Simulation summary

DFT-r2SCAN gives orthorhombic Mg-Ag-Sn compound MgAg₈Sn₂ (No. 71) a DOS(EF) (with SOC) of 0.31 per eV per atom. a learned potential, on a structure that the potential relaxed and DFT didn't predicts that monoclinic Be2 K2 O10 Si1 Ta2 (No. 8) has a volume after relaxation with a machine-learning interatomic potential instead of DFT of 11.00 Å^3/atom, a MLFF formation energy E_form of the MLFF-optimised structure without DFT re-optimisation of -2.959 eV per atom and a machine-learned force field energy above the hull of competing phases (MLFF-optimised geometry, not optimised by DFT) of 89 meV per atom. r²SCAN, corrected for spin-orbit coupling predicts that orthorhombic O4 Se1 Tl2 (No. 62) has a calculated minimum direct band gap of 3.66 eV. DFT-r2SCAN gives orthorhombic Mg-Ag-Al compound Mg₂AgAl (No. 63) an unscreened free-carrier plasma energy ħω_p of 5.53 eV, a minimum unscreened plasma energy over polarizations of 4.64 eV, a lowest plasmon excitation energy of 11.79 eV, a plasmonic figure of merit −ε′/ε″ at 633 nm of 0.84, an αs (opaque sample) of 23 % and a daylight transmission at 10 nm thickness of 15 %. DFT-PBEsol gives orthorhombic tantalum niobium germanide (TaNbGe) (No. 69) (+1% uniaxial deformation along [001]) a lowest optical phonon frequency at Γ (imaginary shown as negative) of 88.67 cm⁻¹. r²SCAN + spin-orbit coupling predicts that p-type transport in triclinic Ba1 Ga2 S6 Si1 (No. 1) has a thermoelectric power (TEP) at 900 K with doping of 1e+18 per cubic centimetre of 801 uV/K, a thermoelectric power (TEP) at 900 K with doping of 1e+19 per cubic centimetre of 602 uV/K, a thermoelectric power (TEP) at 900 K with doping of 1e+20 per cubic centimetre of 404 uV/K and a thermoelectric power (TEP) at 900 K with doping of 1e+21 per cubic centimetre of 206 uV/K. DFT-r2SCAN predicts that tetragonal Y-Hf-In compound YHf₂In₄ (No. 139) has a mean imaginary part of the interband dielectric function from 800 to 2500 nm of 33. DFT-r2SCAN predicts that monoclinic Y-Au-Ga compound Y₂AuGa₃ (No. 8) has an occupation n_4p per Ga atom of 2.4 and an occupied Ga 4p band centre relative to EF of -3.02 eV. r²SCAN+rVV10 predicts that monoclinic Mg(ClO₃)₂·2H₂O (No. 14) has an electron m* (∥ b) of 2.2 m_0, a me* along a of 2.2 m_0 and a conduction-band effective mass normal to the (001) plane of 3.9 m_0. DFT-r2SCAN predicts that the (110) surface of cubic Laves phase LaAl₂ (outermost layer LaAl, subsurface Al) has a work function φ of 2.99 eV. In the lab, Na2O (Fm-3m) shows a formation enthalpy of -415.9 kJ/mol (298 K). r²SCAN+U gives Na2O (Fm-3m) (no spin) an E_f of -1.41 eV per atom. r²SCAN+rVV10 with HSE06 band edges gives an aluminum atom occupying a zinc lattice site in trigonal cadmium zinc telluride (CdZnTe₂) (No. 156) (in the growth limit that most favours this defect) a defect formation energy ΔHD,q (q = +1, EF = EV) of -0.71 eV, a defect formation energy ΔHD,q (q = 0, EF = EV) of 0.96 eV and a defect formation energy ΔHD,q (q = -1, EF = EV) of 2.98 eV. MVS gives tetragonal lanthanum iridium iron boride (LaIrFeB₂) (No. 119) a D(E) averaged from about 0.2 eV below to about 0.2 eV above EF of 0.387 states/eV per atom. DFT-PBEsol predicts that orthorhombic tantalum vanadium carbide (TaV₃C) (No. 62) has an elastic shear modulus of 137 GPa and a tensile modulus of 347 GPa. DFT-r2SCAN gives hexagonal chromium niobium selenide (CrNb₃Se₆) (No. 182) a calculated E_gap of 0.00 eV. PET-MAD-S 1.6 (machine-learned potential) predicts that CaCd3Zn2N2As2 (Pm) has a volume per atom of 18.0 Å^3/atom.